crystal  functional  remark  Schottky barrier to the conduction band [eV]  Schottky barrier to the valence band [eV]
VIr on top of SiGe(110)  r2SCAN with HSE06 band edges  this method failed its lab check  0.82  0.21
LaRh(001)/strontium oxide (100) interface, lattice match 2  r2SCAN+rVV10 with HSE06 band edges  this method failed a lab check: a barrier's change between two metals on one substrate  1.02  3.75